Computed values

VRb₂F₅ (space group #123) was studied in r2SCAN+U, where its distance to the convex hull equals 0.0 meV/atom and its crystal density equals 3.46 g/cm^3.
C₁₄H₁₈Cl₂N₆O₆Pd (space group #2) was studied in r2SCAN+rVV10, where its distance to the convex hull equals 443 meV/atom, its cohesive energy (E_coh) equals 4.47 eV atom⁻¹ and its crystal density equals 1.90 g/cm^3.
Within r2SCAN+rVV10, hexagonal antiperovskite Ba₃LiN is found to have a distance to the convex hull of 0.0 meV/atom, a cohesive energy (E_coh) of 3.02 eV atom⁻¹ and a crystal density of 3.59 g/cm^3.
Within r2SCAN+U+rVV10, MnLiRbCl₄ (space group #11) is found to have a distance to the convex hull of 82 meV/atom and a crystal density of 2.83 g/cm^3.
RaZn2O3 (space group I4/mmm) was studied in r2SCAN, where its distance to the convex hull equals 44 meV/atom, its cohesive energy (E_coh) equals 4.10 eV atom⁻¹, its crystal density equals 8.09 g/cm^3 and its formation energy with SOC equals -1.941 eV atom⁻¹.
Within r2SCAN+rVV10, RbTlHfS3 (space group P21/m) is found to have a distance to the convex hull of 4 meV/atom, a cohesive energy (E_coh) of 4.63 eV atom⁻¹, a crystal density of 6.04 g/cm^3 and a formation energy with SOC of -1.426 eV atom⁻¹.
Mn₃Li₂GeO₈ (space group #12) was studied in r2SCAN+U, where its distance to the convex hull equals 3 meV/atom and its crystal density equals 4.45 g/cm^3.
Sc₃Mn₃Se₈ (space group #166) was studied in r2SCAN, where its distance to the convex hull equals 24 meV/atom, its cohesive energy (E_coh) equals 4.44 eV atom⁻¹ and its crystal density equals 4.60 g/cm^3.
TlBe2NpCl8 (space group R-3) was studied in r2SCAN+U, where its distance to the convex hull equals 56 meV/atom and its crystal density equals 4.03 g/cm^3.
Within r2SCAN, IrY₂NaO₆ (space group #14) is found to have a distance to the convex hull of 38 meV/atom, a cohesive energy (E_coh) of 5.86 eV atom⁻¹, a crystal density of 6.67 g/cm^3 and a formation energy with SOC of -2.532 eV atom⁻¹.
RuTl₂RbF₈ (space group #10) was studied in r2SCAN, where its distance to the convex hull equals 89 meV/atom, its cohesive energy (E_coh) equals 3.69 eV atom⁻¹, its crystal density equals 5.11 g/cm^3 and its formation energy with SOC equals -2.139 eV atom⁻¹.
Within r2SCAN+rVV10, Np₂CaCl₈ (space group #12) is found to have a distance to the convex hull of 51 meV/atom, a cohesive energy (E_coh) of 4.61 eV atom⁻¹, a crystal density of 4.57 g/cm^3 and a formation energy with SOC of -2.512 eV atom⁻¹.
Within r2SCAN, K₃VO₄·7H₂O (space group #4) is found to have a distance to the convex hull of 0.0 meV/atom, a cohesive energy (E_coh) of 3.89 eV atom⁻¹ and a crystal density of 1.95 g/cm^3.
Within r2SCAN+rVV10, ZnLuCsTe₂Se (space group #63) is found to have a distance to the convex hull of 9 meV/atom, a cohesive energy (E_coh) of 3.83 eV atom⁻¹, a crystal density of 6.10 g/cm^3 and a formation energy with SOC of -1.366 eV atom⁻¹.
VLa₄OSe₆ (space group #186) was studied in r2SCAN, where its distance to the convex hull equals 0.0 meV/atom, its cohesive energy (E_coh) equals 5.56 eV atom⁻¹ and its crystal density equals 6.20 g/cm^3.
Within r2SCAN+rVV10, ZnGa2Te2Se2 (space group C2) is found to have a distance to the convex hull of 20 meV/atom, a cohesive energy (E_coh) of 3.18 eV atom⁻¹, a crystal density of 5.43 g/cm^3 and a formation energy with SOC of -0.579 eV atom⁻¹.
Pb₂GeCl₆ (space group #14) was studied in r2SCAN+rVV10, where its distance to the convex hull equals 44 meV/atom, its cohesive energy (E_coh) equals 3.27 eV atom⁻¹, its crystal density equals 4.97 g/cm^3 and its formation energy with SOC equals -1.181 eV atom⁻¹.
Within r2SCAN+rVV10, PuYCs₂S₄ (space group #10) is found to have a distance to the convex hull of 3 meV/atom, a cohesive energy (E_coh) of 4.80 eV atom⁻¹, a crystal density of 5.13 g/cm^3 and a formation energy with SOC of -2.056 eV atom⁻¹.
Within r2SCAN+U, LiFeV(PO4)2F2 (space group P1) is found to have a distance to the convex hull of 3 meV/atom and a crystal density of 3.32 g/cm^3.
Within r2SCAN+U, AmCoCu₂Ba₂O₇ (space group #47) (remark: One compound that might be among its lowest competing phases, Cu5Co19O32 (structure by analogy, space group R3m, with 56 atoms in its primitive cell), went uncalculated, so the energy above the hull may be too low) is found to have a distance to the convex hull of 47 meV/atom.
VHfNaSe₄ (space group #8) was studied in r2SCAN+rVV10, where its distance to the convex hull equals 35 meV/atom, its cohesive energy (E_coh) equals 4.68 eV atom⁻¹, its crystal density equals 5.53 g/cm^3 and its formation energy with SOC equals -1.311 eV atom⁻¹.
SnTbCsI₆ (space group #149) was studied in r2SCAN+rVV10 (remark: 4f levels left out), where its distance to the convex hull equals 44 meV/atom, its crystal density equals 4.38 g/cm^3 and its formation energy with SOC equals -1.251 eV atom⁻¹.
Within r2SCAN, EuTl₂P₄O₁₂ (space group #82) is found to have a distance to the convex hull of 3 meV/atom, a cohesive energy (E_coh) of 5.18 eV atom⁻¹, a crystal density of 4.95 g/cm^3 and a formation energy with SOC of -2.315 eV atom⁻¹.
Pa₂CrNa₂Se₆ (space group #2) was studied in r2SCAN+rVV10, where its distance to the convex hull equals 70 meV/atom, its cohesive energy (E_coh) equals 4.64 eV atom⁻¹, its crystal density equals 5.77 g/cm^3 and its formation energy with SOC equals -1.370 eV atom⁻¹.
LiBaCoH6 (space group P312) was studied in r2SCAN, where its distance to the convex hull equals 59 meV/atom, its cohesive energy (E_coh) equals 2.88 eV atom⁻¹ and its crystal density equals 3.45 g/cm^3.
ZnHgTe₂ (space group #160) was studied in r2SCAN+rVV10, where its distance to the convex hull equals 22 meV/atom, its cohesive energy (E_coh) equals 2.18 eV atom⁻¹, its crystal density equals 6.91 g/cm^3 and its formation energy with SOC equals -0.332 eV atom⁻¹.
NaH₃As₂O₇ (space group #12) was studied in r2SCAN, where its distance to the convex hull equals 0.0 meV/atom, its cohesive energy (E_coh) equals 3.94 eV atom⁻¹ and its crystal density equals 3.31 g/cm^3.
Within r2SCAN+U, PuFePbO₆ (space group #163) is found to have a distance to the convex hull of 177 meV/atom and a crystal density of 7.57 g/cm^3.
Within r2SCAN+rVV10, Ra(OH)Br·2H₂O (space group #129) is found to have a distance to the convex hull of 0.0 meV/atom, a cohesive energy (E_coh) of 3.88 eV atom⁻¹, a crystal density of 4.73 g/cm^3 and a formation energy with SOC of -1.538 eV atom⁻¹.
Within r2SCAN, WTi₃Bi₆O₁₈ (space group #1) is found to have a distance to the convex hull of 0.0 meV/atom, a cohesive energy (E_coh) of 5.25 eV atom⁻¹, a crystal density of 8.44 g/cm^3 and a formation energy with SOC of -2.041 eV atom⁻¹.
Within r2SCAN, NpCaLi₂Se₄ (space group #10) is found to have a distance to the convex hull of 14 meV/atom, a cohesive energy (E_coh) of 4.20 eV atom⁻¹, a crystal density of 5.31 g/cm^3 and a formation energy with SOC of -1.716 eV atom⁻¹.
Within r2SCAN, AuCs₃Ge₄ (space group #59) is found to have a distance to the convex hull of 0.0 meV/atom, a cohesive energy (E_coh) of 2.97 eV atom⁻¹, a crystal density of 4.99 g/cm^3 and a formation energy with SOC of -0.345 eV atom⁻¹.